Calculated properties

r²SCAN gives PaFe3B in Pm-3m a real part of the dielectric function at 633 nm of 15 and an optical dielectric constant (imaginary part, 633 nm) of 25.

r²SCAN gives HfRh3Al2 in P4/mmm a real part of the dielectric function at 633 nm of -0.29 and an optical dielectric constant (imaginary part, 633 nm) of 21.

r²SCAN predicts that SnAgPd₆ in P4/mmm has a real part of the dielectric function at 633 nm of -7.8 and an optical dielectric constant (imaginary part, 633 nm) of 19.

r2SCAN+rVV10 gives InY₃Te₂ in Immm a real part of the dielectric function at 633 nm of 2.6 and an optical dielectric constant (imaginary part, 633 nm) of 11.

r²SCAN predicts that GaZn₆CuBa₂ in R-3m has a real part of the dielectric function at 633 nm of -6.6 and an optical dielectric constant (imaginary part, 633 nm) of 20.

r²SCAN gives Zn₃Cu₃Ni₂ in Pmmm a real part of the dielectric function at 633 nm of -5.2 and an optical dielectric constant (imaginary part, 633 nm) of 20.

r²SCAN predicts that Pd4In in C2/m has a real part of the dielectric function at 633 nm of -9.8 and an optical dielectric constant (imaginary part, 633 nm) of 17.

r²SCAN gives AlNi₂Y in Pmma a real part of the dielectric function at 633 nm of -7.1 and an optical dielectric constant (imaginary part, 633 nm) of 17.

r²SCAN predicts that Cu₂Pt₉Nb in P4/mmm has a real part of the dielectric function at 633 nm of -13 and an optical dielectric constant (imaginary part, 633 nm) of 39.

r²SCAN predicts that AlZn₅Ag in C2/c has a real part of the dielectric function at 633 nm of -21 and an optical dielectric constant (imaginary part, 633 nm) of 42.

r²SCAN predicts that BaRh3P2 in C2/m has a real part of the dielectric function at 633 nm of -0.94 and an optical dielectric constant (imaginary part, 633 nm) of 18.

r²SCAN gives Zn₁₃Cu₃ in Amm2 a real part of the dielectric function at 633 nm of 0.01 and an optical dielectric constant (imaginary part, 633 nm) of 38.

r²SCAN predicts that ZnPtMg in Cmcm has a real part of the dielectric function at 633 nm of -14 and an optical dielectric constant (imaginary part, 633 nm) of 11.

r²SCAN gives RhCoCr₂ in I4/mmm a real part of the dielectric function at 633 nm of 3.6 and an optical dielectric constant (imaginary part, 633 nm) of 28.

r²SCAN gives InAu₆Pd in P-6m2 a real part of the dielectric function at 633 nm of -14 and an optical dielectric constant (imaginary part, 633 nm) of 13.

r2SCAN+rVV10 gives Bi₇In₆Ba₄ in Im-3m a real part of the dielectric function at 633 nm of -3.7 and an optical dielectric constant (imaginary part, 633 nm) of 22.

r²SCAN gives AmCuOTe in P4/nmm a real part of the dielectric function at 633 nm of 6.9 and an optical dielectric constant (imaginary part, 633 nm) of 0.46.

r²SCAN gives TaZr₅Ge₄ in P4/m a real part of the dielectric function at 633 nm of 5.5 and an optical dielectric constant (imaginary part, 633 nm) of 17.

r²SCAN predicts that W₂B₃ in Imm2 has a real part of the dielectric function at 633 nm of -0.26 and an optical dielectric constant (imaginary part, 633 nm) of 23.

r²SCAN predicts that Al₂Pd₈Sb in C2/m has a real part of the dielectric function at 633 nm of -6.0 and an optical dielectric constant (imaginary part, 633 nm) of 15.

r²SCAN predicts that BaCa2Ge2 in P21/m has a real part of the dielectric function at 633 nm of 14 and an optical dielectric constant (imaginary part, 633 nm) of 14.

r²SCAN predicts that HfZrNiP in P21/m has a real part of the dielectric function at 633 nm of 3.0 and an optical dielectric constant (imaginary part, 633 nm) of 15.

r²SCAN predicts that Mg₃La₂Ba in P4/mmm has a real part of the dielectric function at 633 nm of -4.8 and an optical dielectric constant (imaginary part, 633 nm) of 14.

r²SCAN gives LaCo2GeP in I4mm a real part of the dielectric function at 633 nm of 2.7 and an optical dielectric constant (imaginary part, 633 nm) of 13.